{"formula": "UNi2P2", "sg": "I4/mmm", "xc": "r2SCAN", "resistivity times mean free path along worst axis [×10⁻¹⁶ Ω m²]": 29.2}
{"formula": "ZrNi₄Al₈", "sg": "I4/mmm", "xc": "r2SCAN", "shear modulus [GPa]": 95.0, "Young's modulus [GPa]": 234, "Poisson ratio": 0.23, "density [g/cm³]": 5.04, "hydrostatic bulk modulus [GPa]": 147, "universal anisotropy index": 0.15}
{"formula": "Ba₃Ir(CN)₃", "sg": "P6₃/m", "case": "V_{C}", "xc": "HSE06", "transition level above valence band (-1/-2) [eV]": 1.01, "transition level below conduction band (-1/-2) [eV]": 0.13}
{"formula": "IrCo₂Cu₂Al", "sg": "Imm2", "xc": "r2SCAN+rVV10", "remark": "doubtful: it includes the strain energy of another functional's geometry", "energy of formation [eV/atom]": 0.03}
{"formula": "TaGeAs", "sg": "P4/nmm", "xc": "r2SCAN", "density [g/cm³]": 10.74, "energy above competing phases [meV/atom]": 33, "cohesive energy [eV/atom]": 5.29, "states at Fermi level [per eV per atom]": 0.26}
{"formula": "TlFeS2", "sg": "C2/m", "xc": "LDA", "remark": "not the ground state; doubtful", "density of states within about 0.4 eV of the Fermi level [states/eV per atom]": 0.601}
{"formula": "ordered Mg₀.₇₅Zn₀.₂₅", "sg": "Cmcm", "xc": "r2SCAN", "mean Bader charge (Zn) [e]": -3.12}
{"formula": "TaNbVWTe₈", "sg": "Cm", "case": "+3% equibiaxial strain in (100)", "xc": "r2SCAN+rVV10", "remark": "doubtful", "net moment [μB/atom]": 0.19}
{"formula": "Ti₄SnS₇Se₃", "sg": "P3m1", "xc": "rev-vdW-DF2", "energy of formation [eV/atom]": -1.17}
{"formula": "MnPd₂Sn₄", "sg": "R-3m", "xc": "r2SCAN + spin-orbit coupling", "orbital moments (spins along c, Pd) [μB]": 0.004, "orbital moments (spins along a, Pd) [μB]": 0.006}
{"formula": "Sc₅ZrAl₆", "sg": "Immm", "xc": "r2SCAN", "shear modulus [GPa]": 39.0, "Young's modulus [GPa]": 102, "Poisson ratio": 0.30, "density [g/cm³]": 3.46, "hydrostatic bulk modulus [GPa]": 86.0, "universal anisotropy index": 10}
{"formula": "PdSi on ZnTe(001)", "xc": "r2SCAN with HSE06 band edges", "remark": "this method failed a lab check: a barrier's change between two contacts on one III–V crystal; this method failed a lab check: a barrier's change between two nitrides or other such compounds on Si or Ge", "electron barrier [eV]": 1.18, "hole barrier [eV]": 0.78}
{"formula": "Sr₃Nb₂As₄", "sg": "R-3m", "xc": "r2SCAN", "net moment [μB/atom]": 0.00}
{"formula": "amorphous As24Se76", "xc": "r2SCAN+rVV10", "remark": "a learned potential made the glass", "density [g/cm³]": 4.328, "Young's modulus [GPa]": 12.688, "mean coordination": 2.233, "mean bond length [Å]": 2.403, "formation energy [eV/atom]": 0.017}
{"formula": "SbAlI₆", "sg": "C2/m", "xc": "DD-r2SCANH", "calculated smallest direct gap [eV]": 3.629}
{"formula": "L12 Fe₃Pt", "case": "uud spin arrangement", "measured": "Fe3Pt (Cu3Au type, Pm-3m): saturation moment per atom = 2.24 μB (0 K, ordered state)", "xc": "r2SCAN", "net moment [μB/atom]": 0.70}
{"formula": "V2Co3Ga", "sg": "Cmmm", "xc": "r2SCAN", "log moment slope with log volume": 1.07, "hydrostatic bulk modulus [GPa]": 196}
{"formula": "V₆FePt", "sg": "Pm-3", "xc": "r2SCAN", "bulk modulus [GPa]": 212}
{"formula": "RbKAg₂Cl₆", "sg": "P-1", "xc": "PBEsol+D3(BJ)", "calculated band gap [eV]": 0.00}
{"formula": "SrFeRhO₆", "sg": "P312", "xc": "r2SCAN+U", "calculated band gap [eV]": 0.41}
{"formula": "YScAsSe", "sg": "R3m", "xc": "r2SCAN", "unscreened plasma energy of free electrons [eV]": 3.10, "least unscreened plasma energy over polarisations [eV]": 1.51, "lowest plasmon [eV]": 17.00, "interband onset [eV]": 0.81, "sunlight absorbed by an opaque piece [%]": 64, "daylight through a 10 nm film [%]": 57}
{"formula": "Na₆FeF₈", "sg": "Immm", "xc": "r2SCAN+U", "electron density of states mass [m_e]": 0.36, "effective density of conduction states at 300 K [per cm³]": 5.5e+18, "distance to the next conduction band of its spin [eV]": 4.34, "distance to the conduction bottom of the other spin [eV]": 0.15, "hole density of states mass [m_e]": 21, "effective density of valence states at 300 K [per cm³]": 2.4e+21}
{"formula": "LiBaPt₂Sn₂", "sg": "P-3m1", "case": "119Sn Mössbauer spectrum", "xc": "r2SCAN", "isomer shift against CaSnO3 or SnO2 (Sn) [mm/s]": 1.82, "quadrupole splitting (Sn) [mm/s]": -0.72, "field gradient Vzz (Sn) [×10²¹ V/m²]": 8.67, "field gradient's asymmetry (Sn)": 0.00}
{"formula": "Ni₉GaGe₂", "sg": "I4/mmm", "case": "ordering with I4/mmm symmetry, 67% of pairs unlike", "xc": "SevenNet-l3i5 (machine-learned potential)", "energy of formation [eV/atom]": -0.29}